r²SCAN gives Sr4La5C18 (C2/c) a polarization contrast in reflectance at 633 nm of 39 points, a ⟨ε$_{2}$^inter⟩ (λ = 800–2500 nm) of 9.5, an average 700–1350 nm optical absorption per particle volume for a small spherical nanoparticle in water of 30.7 μm² per μm³ and an average 400–700 nm optical absorption per particle volume for a small spherical nanoparticle in water of 16.3 μm² per μm³.
r²SCAN predicts that Sc$_{3}$TiN$_{4}$ (Pm$\bar{3}$m, no. 221) has a polarization contrast in reflectance at 633 nm of 0 points, a ⟨ε$_{2}$^inter⟩ (λ = 800–2500 nm) of 1.7, an average 700–1350 nm optical absorption per particle volume for a small spherical nanoparticle in water of 22.7 μm² per μm³ and an average 400–700 nm optical absorption per particle volume for a small spherical nanoparticle in water of 6.0 μm² per μm³.
r²SCAN gives Nb$_{3}$WSe$_{2}$S$_{6}$ (Imm2, no. 44) a polarization contrast in reflectance at 633 nm of 8 points.